DFT results

Task: estimate the PBEsol+DMFT result for tetragonal C1 N3 Ta3 Ti1 [P4mm].
Answer: electronic heat capacity coefficient 7.352 mJ/(mol K²)

Q: What does PBEsol+DMFT give for PtCoSn [C2/m]?
A: The electronic heat capacity coefficient is 15.237 mJ/(mol K²).

Task: estimate the PBEsol+DMFT result for orthorhombic Ca2 Cu1 O4 Sr1 [Cmmm].
Answer: electronic heat capacity coefficient 2.184 mJ/(mol K²)

Task: estimate the PBEsol+DMFT result for Ni2CuAl [Pmmm].
Answer: electronic heat capacity coefficient 4.296 mJ/(mol K²)

Q: What does PBEsol+DMFT give for hexagonal Ga1 Ni2 Si1 [P6₃/mmc]?
A: The electronic heat capacity coefficient is 3.344 mJ/(mol K²).

Q: What does PBEsol+DMFT give for trigonal C1 N1 Ta2 V2 [P3m1] (on the lattice of Ta2Nb2CN)?
A: The electronic heat capacity coefficient is 11.478 mJ/(mol K²).

Q: What does PBEsol+DMFT give for the (112̄0) surface of hexagonal Al1 Au1 Ti1 [P6₃/mmc] (6.6 Å film)?
A: The electronic heat capacity coefficient is 9.366 mJ/(mol K²).

Task: estimate the PBEsol+DMFT result for alpha-Sr2VO4 [I4/mmm] (+1.5% biaxial strain in the (001) plane).
Answer: electronic heat capacity coefficient 37.191 mJ/(mol K²)